Simulation summary

Within r2SCAN, CsSc6Te8 [P-3] is found to have a formation enthalpy of -1.4 eV/atom.
Within PBEsol, orthorhombic indium oxide [Pnma] is found to have a formation enthalpy of -1.4 eV/atom. As measured, In2O3 (cubic, Ia-3) has a formation enthalpy of -925.79 kJ/mol (298.15 K).
Within mBEEF, orthorhombic Sr$_2$AgGa$_3$ [Pmm2] (remark: doubtful: it includes the strain energy of another functional's geometry) is found to have a formation enthalpy of -0.5 eV/atom.
monoclinic NiZrF$_7$ [P2$_1$] was studied in r²SCAN+U+rVV10, where its formation enthalpy equals -3.0 eV/atom.
Zr4Ti3NbGe4 [I-42m] was studied in r2SCAN, where its formation enthalpy equals -0.8 eV/atom.
Within r2SCAN, monoclinic Y$_8$CoAg$_2$ [C2/m] is found to have a formation enthalpy of -0.1 eV/atom.
orthorhombic Cd$_2$TiSe$_2$S$_2$ [Fmm2] was studied in PBEsol, where its formation enthalpy equals -0.7 eV/atom.
trigonal Sn$_2$In$_2$Te$_5$ [P-3m1] was studied in r²SCAN+rVV10, where its formation enthalpy equals -0.3 eV/atom.
MgHfNiIr [F-43m] was studied in r2SCAN, where its formation enthalpy equals -0.6 eV/atom.
Within r2SCAN, Nb4VNi4P4 [I4/m] is found to have a formation enthalpy of -0.9 eV/atom.
triclinic Sr$_3$CaRuN$_4$ [P1] was studied in SevenNet-0 (machine-learned potential) (remark: doubtful: it relaxed to a cell whose proportions differ from the given one's by over 8%), where its formation enthalpy equals -0.5 eV/atom.
KLuTa6Cl18 [R3] was studied in r2SCAN, where its formation enthalpy equals -1.8 eV/atom.
monoclinic PbY$_2$Si$_2$S$_8$ [Cc] was studied in r2SCAN, where its formation enthalpy equals -1.4 eV/atom.
Within rVV10, monoclinic TiMoSe$_4$ [Cm] is found to have a formation enthalpy of -0.7 eV/atom.
cubic Sc$_3$GaO$_6$ [Ia-3] was studied in r²SCAN+U, where its formation enthalpy equals -3.5 eV/atom.
trigonal Hf$_3$C$_2$P [P-3m1] was studied in LDA, where its formation enthalpy equals -1.1 eV/atom.